{"compound": "sphalerite zinc telluride", "method": "full matrix elements in PBEsol, on HSE06's bands", "mobility of electrons from a full-matrix-element calculation [cm² V⁻¹ s⁻¹]": 1300, "mobility of holes computed using the full matrix elements [cm² V⁻¹ s⁻¹]": 150}
{"compound": "Al3AsP2", "space_group": "I-4m2", "system": "carriers: electrons", "method": "full matrix elements in PBEsol, on HSE06's bands", "mobility of electrons from a full-matrix-element calculation [cm² V⁻¹ s⁻¹]": 620}